| formula | space group | functional | result |
|---|---|---|---|
| InAlAs2 | P3m1 | PET-OMat-S (machine-learned potential) | volume of the conventional unit cell (4 atoms) 105.8 Å³ |
| RbHgBr3 | R-3c | r2SCAN+rVV10 | volume of the unit cell (hexagonal axes, 30 atoms) 986.7 Å³ |